First-principles data

## SnSiC [Cm]
r²SCAN results
heat of formation: 0.6 eV/atom

## YRh2Zn [Fm-3m, #225]
r²SCAN results
heat of formation: -0.7 eV/atom

## TaNi2 [I4/mmm, #139]
r²SCAN results
heat of formation: -0.3 eV/atom

## LaRhBi2 [C2/c, #15]
r²SCAN+rVV10 results
heat of formation: -0.7 eV/atom

## LaSn3Si3 [Pmma, #51]
r²SCAN results
heat of formation: 0.0 eV/atom

## CaPdP [P-6m2]
r²SCAN results
heat of formation: -1.1 eV/atom

## Y6Si2Te3Se [C2/m]
r²SCAN+rVV10 results
heat of formation: -1.5 eV/atom

## Mn2SnSiO6 [P2_1/c, #14]
r²SCAN+U+rVV10 results
heat of formation: -2.3 eV/atom

## LaPd2B2C [I4/mmm, #139]
GGA-PBEsol results
heat of formation: -0.6 eV/atom

## Zn2VN3 [Cmc2_1, #36], no spin
HSE results
heat of formation: -0.5 eV/atom

## TiMo5Si4 [P4/mmm]
HSE results
heat of formation: -0.1 eV/atom

## HfTi2Ru3 [P4/mmm, #123]
r²SCAN results
heat of formation: -0.8 eV/atom